First-principles data

| crystal | space group | system | functional | lowest zone-centre optic mode frequency (negative when imaginary) [cm^-1] |
|---|---|---|---|---|
| AgIn₂AsS₂ | I-4m2 | at 1 gigapascals | r²SCAN | 34.09 |